formula; symmetry; theory; result
hafnium manganese arsenide Hf4MnAs; P4/mcc, #124; DFT-PBE; "volume of the conventional unit cell (Z = 2) 232.1 Å³; volume per atom 19.34 Å³"
Ca2ThB6C6; Pbam, #55; DFT-PBEsol; "unit cell volume 317.7 Å³; number of formula units Z 2"